non-crystalline Si₀.₅₆B₀.₂₅P₀.₁Li₀.₀₉Ox by r²SCAN+rVV10 (remark: a learned potential made the glass; the cells have voids) → Cahill-Pohl minimum thermal conductivity at 300 K 1.0 W m⁻¹ K⁻¹, glass-limit thermal conductivity from Cahill's formula for T ≫ ΘD 1.1 W m⁻¹ K⁻¹, speed of sound (longitudinal) 5.24 km/s, transverse speed of sound 3.18 km/s
amorphous Sn43In33Ga24 oxide by r²SCAN+rVV10 (remark: a learned potential made the glass) → Cahill-Pohl minimum thermal conductivity at 300 K 0.97 W m⁻¹ K⁻¹, glass-limit thermal conductivity from Cahill's formula for T ≫ ΘD 1.1 W m⁻¹ K⁻¹, speed of sound (longitudinal) 5.27 km/s, transverse speed of sound 2.73 km/s
amorphous Ta83Al17 oxide by r²SCAN+rVV10 (remark: a learned potential made the glass) → Cahill-Pohl minimum thermal conductivity at 300 K 0.76 W m⁻¹ K⁻¹, glass-limit thermal conductivity from Cahill's formula for T ≫ ΘD 0.81 W m⁻¹ K⁻¹, speed of sound (longitudinal) 3.95 km/s, transverse speed of sound 2.22 km/s
amorphous Ge45Se55 by r²SCAN+rVV10 (remark: a learned potential made the glass; its conductivities tend to be high) → Cahill-Pohl minimum thermal conductivity at 300 K 0.33 W m⁻¹ K⁻¹, glass-limit thermal conductivity from Cahill's formula for T ≫ ΘD 0.34 W m⁻¹ K⁻¹, speed of sound (longitudinal) 2.64 km/s, transverse speed of sound 1.44 km/s
non-crystalline Ta₀.₅₉Y₀.₂₂Al₀.₁₉Ox by r²SCAN+rVV10 (remark: a learned potential made the glass) → Cahill-Pohl minimum thermal conductivity at 300 K 0.85 W m⁻¹ K⁻¹, glass-limit thermal conductivity from Cahill's formula for T ≫ ΘD 0.93 W m⁻¹ K⁻¹, speed of sound (longitudinal) 4.52 km/s, transverse speed of sound 2.42 km/s
non-crystalline Hf₀.₆₅Ba₀.₃₅Ox by r²SCAN+rVV10 (remark: a learned potential made the glass) → Cahill-Pohl minimum thermal conductivity at 300 K 0.69 W m⁻¹ K⁻¹, glass-limit thermal conductivity from Cahill's formula for T ≫ ΘD 0.73 W m⁻¹ K⁻¹, speed of sound (longitudinal) 3.99 km/s, transverse speed of sound 2.07 km/s
non-crystalline BCH (atomic ratio B:C:H = 7:74:19, ρ = 2.886 g/cm³) by r²SCAN+rVV10 (remark: a learned potential made the glass; the glass is under strong stress) → Cahill-Pohl minimum thermal conductivity at 300 K 1.9 W m⁻¹ K⁻¹, glass-limit thermal conductivity from Cahill's formula for T ≫ ΘD 5.9 W m⁻¹ K⁻¹, speed of sound (longitudinal) 15.2 km/s, transverse speed of sound 9.18 km/s
amorphous Al63Si32B5 oxynitride with 33% N by r²SCAN+rVV10 (remark: a learned potential made the glass) → Cahill-Pohl minimum thermal conductivity at 300 K 1.4 W m⁻¹ K⁻¹, glass-limit thermal conductivity from Cahill's formula for T ≫ ΘD 1.9 W m⁻¹ K⁻¹, speed of sound (longitudinal) 8.08 km/s, transverse speed of sound 4.57 km/s
amorphous Ti52Ga48 oxide by r²SCAN+rVV10 (remark: a learned potential made the glass) → Cahill-Pohl minimum thermal conductivity at 300 K 1.1 W m⁻¹ K⁻¹, glass-limit thermal conductivity from Cahill's formula for T ≫ ΘD 1.3 W m⁻¹ K⁻¹, speed of sound (longitudinal) 6.02 km/s, transverse speed of sound 3.13 km/s
non-crystalline tin zinc indium oxide (Zn/(Sn+Zn+In) = 0.4, In/(Sn+Zn+In) = 0.13) by r²SCAN+rVV10 (remark: a learned potential made the glass) → Cahill-Pohl minimum thermal conductivity at 300 K 0.94 W m⁻¹ K⁻¹, glass-limit thermal conductivity from Cahill's formula for T ≫ ΘD 1.1 W m⁻¹ K⁻¹, speed of sound (longitudinal) 5.12 km/s, transverse speed of sound 2.58 km/s
non-crystalline Te₀.₄₅S₀.₃₅Ge₀.₂ by r²SCAN+rVV10 (remark: a learned potential made the glass; the alloy has partly unmixed; its conductivities tend to be high) → Cahill-Pohl minimum thermal conductivity at 300 K 0.27 W m⁻¹ K⁻¹, glass-limit thermal conductivity from Cahill's formula for T ≫ ΘD 0.28 W m⁻¹ K⁻¹, speed of sound (longitudinal) 2.35 km/s, transverse speed of sound 1.32 km/s
non-crystalline Se₀.₅₅Te₀.₃₂Ge₀.₁₃ by r²SCAN+rVV10 (remark: a learned potential made the glass; its conductivities tend to be high) → Cahill-Pohl minimum thermal conductivity at 300 K 0.23 W m⁻¹ K⁻¹, glass-limit thermal conductivity from Cahill's formula for T ≫ ΘD 0.24 W m⁻¹ K⁻¹, speed of sound (longitudinal) 2.08 km/s, transverse speed of sound 1.11 km/s
non-crystalline Se₀.₅Te₀.₃₇Ge₀.₁₃ by r²SCAN+rVV10 (remark: a learned potential made the glass; its conductivities tend to be high) → Cahill-Pohl minimum thermal conductivity at 300 K 0.23 W m⁻¹ K⁻¹, glass-limit thermal conductivity from Cahill's formula for T ≫ ΘD 0.24 W m⁻¹ K⁻¹, speed of sound (longitudinal) 2.11 km/s, transverse speed of sound 1.12 km/s
amorphous Sn34Ga28Zn26Si12 oxide by r²SCAN+rVV10 (remark: a learned potential made the glass) → Cahill-Pohl minimum thermal conductivity at 300 K 0.97 W m⁻¹ K⁻¹, glass-limit thermal conductivity from Cahill's formula for T ≫ ΘD 1.1 W m⁻¹ K⁻¹, speed of sound (longitudinal) 5.24 km/s, transverse speed of sound 2.66 km/s
non-crystalline Al₀.₅₆Zr₀.₃₉Hf₀.₀₅Ox by r²SCAN+rVV10 (remark: a learned potential made the glass) → Cahill-Pohl minimum thermal conductivity at 300 K 1.2 W m⁻¹ K⁻¹, glass-limit thermal conductivity from Cahill's formula for T ≫ ΘD 1.5 W m⁻¹ K⁻¹, speed of sound (longitudinal) 6.48 km/s, transverse speed of sound 3.50 km/s
non-crystalline Ge₀.₄₂Te₀.₂₉Se₀.₂₂As₀.₀₇ by r²SCAN+rVV10 (remark: a learned potential made the glass; its conductivities tend to be high) → Cahill-Pohl minimum thermal conductivity at 300 K 0.31 W m⁻¹ K⁻¹, glass-limit thermal conductivity from Cahill's formula for T ≫ ΘD 0.31 W m⁻¹ K⁻¹, speed of sound (longitudinal) 2.56 km/s, transverse speed of sound 1.39 km/s
non-crystalline Sn₀.₅Ge₀.₃W₀.₂Ox by r²SCAN+rVV10 (remark: a learned potential made the glass) → Cahill-Pohl minimum thermal conductivity at 300 K 0.71 W m⁻¹ K⁻¹, glass-limit thermal conductivity from Cahill's formula for T ≫ ΘD 0.76 W m⁻¹ K⁻¹, speed of sound (longitudinal) 3.80 km/s, transverse speed of sound 2.15 km/s
amorphous Ge28Si17Te29Se26 by r²SCAN+rVV10 (remark: a learned potential made the glass; its conductivities tend to be high) → Cahill-Pohl minimum thermal conductivity at 300 K 0.30 W m⁻¹ K⁻¹, glass-limit thermal conductivity from Cahill's formula for T ≫ ΘD 0.31 W m⁻¹ K⁻¹, speed of sound (longitudinal) 2.58 km/s, transverse speed of sound 1.42 km/s